Compound  Symmetry  Functional  Result
Ni₂Ce₃B₂N₃  I4/mmm, No. 139  DFT (r2SCAN)  unit cell volume 259.0 Å³; number of formula units Z 2
ScGe2SbTe5  Cm  hybrid DFT (HSE06)  unit cell volume 547.7 Å³; number of atoms in the cell 18; volume per atom 30.43 Å³
Ga₂SiO₅  Pnma, No. 62  DFT (r2SCAN)  volume of the unit cell 359.0 Å³; number of atoms in the cell 32
Li3SbS4  I-42m  DFT (r2SCAN)  volume of the conventional unit cell (Z = 2) 348.7 Å³
HfZr₂Ba₃O₉  P-3m1, No. 164  DFT-PBE  conventional cell volume (15 atoms) 224.9 Å³
TlBiSe2  P-3m1  r2SCAN+rVV10  conventional cell volume (Z = 2) 241.0 Å³
Mn₂CoNaO₆  Cm, No. 8  r2SCAN+U  volume of the conventional unit cell 235.2 Å³; number of atoms in the cell 20
GdLiH₂O  Pnma, No. 62  DFT (r2SCAN)  unit-cell volume (Z = 4) 205.6 Å³
cesium metaniobate  Pm-3m, No. 221  vdW-DF-cx  cell volume V (Z = 1) 69.57 Å³
AuCd₂Pd  Fmmm, No. 69  AM05  unit-cell volume (16 atoms) 277.2 Å³; volume per atom 17.32 Å³
NaCl-type strontium monotelluride  -  DFT (r2SCAN)  unit cell volume (8 atoms) 301.6 Å³
In3GaAlPAs4  Cm  DFT-PBEsol  unit cell volume 506.7 Å³; number of atoms in the cell 20; volume per atom 25.33 Å³
SnAlMg₄  P4/mmm, No. 123  DFT-PBEsol  cell volume (6 atoms) 148.9 Å³
InPtCa₂  P4/mmm, No. 123  rev-vdW-DF2  unit cell volume (4 atoms) 97.76 Å³
BiPt4Te3  Imm2  DFT (r2SCAN)  cell volume 355.4 Å³; number of atoms in the cell 16; volume per atom 22.21 Å³
PbTl₄Te₃  I4/mcm, No. 140  vdW-DF3-opt2  unit-cell volume (Z = 4) 1039 Å³
CuAu-ordered Ga₀.₅Al₀.₅As  -  DFT (r2SCAN)  cell volume V 91.28 Å³; number of atoms in the cell 4
cubic lanthanum aluminium oxide  -  WC  volume of the unit cell 53.98 Å³; number of formula units Z 1
IrCoFeTi₃  I4/mmm, No. 139  PET-OMat-S (machine-learned potential)  conventional cell volume 333.7 Å³; number of atoms in the cell 24
lithium calcium aluminium fluoride  P-31c, No. 163  AM05  unit-cell volume (Z = 2) 212.8 Å³
Zn₅Ir₂La  Immm, No. 71  DFT (r2SCAN)  cell volume (16 atoms) 286.7 Å³; volume per atom 17.92 Å³
GeZnO₂  P3m1, No. 156  DFT (LDA)  volume of the unit cell 55.39 Å³; number of atoms in the cell 4
PtTiSi  P6₃mc, No. 186  DFT-PBEsol  unit cell volume 90.07 Å³; number of atoms in the cell 6
ordered Ba₀.₅Sr₀.₅Ca₂PSb  I4mm, No. 107  DFT-PBEsol  unit cell volume (20 atoms) 705.2 Å³; volume per atom 35.26 Å³